Simulation summary

When the barium molybdenum fluoride BaMoF₆ (P1̄) is calculated with r2SCAN+U, the bulk over shear modulus is 1.69, the longitudinal sound speed is 3.94 km/s, the transverse sound speed is 2.26 km/s, the mean sound speed is 2.52 km/s, the Debye temperature is 307 K and the minimum lattice thermal conductivity is 0.79 W/(m K). We ran r2SCAN+U on the calcium cobalt fluoride CaCoF₆ (R3̄) and found that its bulk over shear modulus is 1.28, its longitudinal sound speed is 3.72 km/s, its transverse sound speed is 2.30 km/s, its mean sound speed is 2.54 km/s, its Debye temperature is 321 K and its minimum lattice thermal conductivity is 0.83 W/(m K).